## Al2CoFe (space group Fm-3m), at a pressure of 15 GPa
PBEsol+DMFT results
γ: 8.188 mJ/(mol K²)